Simulation summary

With rMS-RPBEl, we obtain for trigonal HfPt2P2 (P-3m1, #164) a heat of formation of -0.71 eV atom⁻¹.

With r2SCAN+rVV10, we obtain for cubic ordered Mn3Si0.25Ge0.75 (Pm-3m, #221) (remark: doubtful: the cells may be in different spin or electronic states, so their differences needn't come from the stated change) a heat of formation of -0.07 eV atom⁻¹.

Calculations on monoclinic Ga3In2Bi3Sb2 (C2, #5) with r2SCAN+SOC (remark: doubtful: it includes the strain energy of another functional's geometry) yield a heat of formation of -0.10 eV atom⁻¹.

With DFT-PBEsol, we obtain for orthorhombic As3InS6 (Cmc21, #36) a heat of formation of -0.14 eV atom⁻¹.